BaCaMgF6 in P-31c
functional: DFT-r2SCAN
effective hole mass parallel to the ab plane: 13 m₀
m<sub>h</sub>* along c: 9.4 m₀

MoRu<sub>2</sub> in No. 63
functional: DFT-r2SCAN
ΔH<sub>f</sub>: 0.0 eV/atom

tin selenide (SnSe) in No. 166
functional: DFT-HSE06
remark: doubtful: it includes the strain energy of another functional's geometry
ΔH<sub>f</sub>: -0.4 eV/atom
lab value: SnSe (Pnma): formation enthalpy -88.7 kJ/mol (298.15 K)

O<sub>8</sub>PuRb<sub>3</sub>V<sub>2</sub> in No. 164
functional: DFT-r2SCAN
conduction-band effective mass parallel to the ab plane: 2.9 m₀
m<sub>e</sub>*[001]: 9.9 m₀